| Crystal | Space group | System | Theory | Computed Kane energy of the transition across the least direct gap [eV] |
|---|---|---|---|---|
| AcBiO<sub>4</sub> | No. 36 | - | r2SCAN | 0.71 |
| α-Ga<sub>2</sub>O<sub>3</sub> | - | - | r2SCAN | 4.58 |
| SbAsTe<sub>3</sub> | No. 12 | - | r²SCAN+rVV10 | 0.57 |
| AgScP2S6 | P-31c | - | r²SCAN+rVV10 | 0.02 |
| Mg<sub>2</sub>HgZnSe<sub>4</sub> | No. 121 | - | r²SCAN+rVV10 | 6.62 |
| Na<sub>2</sub>MgSnTe<sub>4</sub> | No. 121 | - | r²SCAN+rVV10 | 0.00 |
| Ba<sub>3</sub>ZrSnO<sub>6</sub> | No. 167 | - | r2SCAN | 0.06 |
| olivine-type Mg<sub>2</sub>SnSe<sub>4</sub> | - | gap: HSE06, wavelength: 532, thickness: 500 | r2SCAN | 4.40 |
| lithium niobite (LiNbO<sub>2</sub>) | - | gap: G0W0, wavelength: 1550, thickness: 500 | r2SCAN | 2.99 |